Simulation summary

Calculations on Cu2Co3 in R-3m, #166 with r²SCAN (remark: another spin order may be lower) yield a net moment per formula unit of 5.31 μB.
Calculations on V2CrNaO6 in Cmm2, #35 with PBE+U (remark: another spin order may be lower) yield a net moment per formula unit of 5.0 μB.
With r2SCAN+U, we obtain for WMn3O6 in R3, #146 a net moment per formula unit of 5.0 μB.
Calculations on SnZrO4 in Cmmm, #65 with r²SCAN yield a net moment per formula unit of 0.00 μB.
With r2SCAN+U, we obtain for V3MoP6O24 in P1, #1 a net moment per formula unit of 3.00 μB.
Calculations on CoFeNb10 in I4/mmm, #139 with WC (remark: another spin order may be lower) yield a net moment per formula unit of 1.06 μB.
With HSE06, we obtain for Bi2Mn2CaSrH2 in P3m1, #156 a net moment per formula unit of 0.00 μB.
With PBEsol, we obtain for Co5Ir2 in C2/m, #12 (remark: doubtful: two programs disagree under PBEsol) a net moment per formula unit of 4.29 μB.
With r²SCAN, we obtain for LiAgO in I4/mmm a net moment per formula unit of 0.00 μB.
Calculations on Lu24Cu23TiO72 in P-1 with r2SCAN+U (remark: the magnetic order is undecided) yield a net moment per formula unit of 1.00 μB.
With r2SCAN+rVV10, we obtain for Zr3NaAsS4 in P3m1, #156 a net moment per formula unit of 0.00 μB.
With r²SCAN, we obtain for Fe2AcRaO5 in P4/mmm, #123 a net moment per formula unit of 0.00 μB.
With r2SCAN+rVV10, we obtain for ZnCu2Cl4 in I-42m, #121 a net moment per formula unit of 0.00 μB.
With r²SCAN, we obtain for Cs2Te2S in Pnma, #62 a net moment per formula unit of 0.00 μB.
With r2SCAN+U, we obtain for V3FeO8 in C2, #5 a net moment per formula unit of 3.0 μB.
Calculations on TiGd3O in P-4m2, #115 with PBEsol (remark: doubtful) yield a net moment per formula unit of 0.00 μB.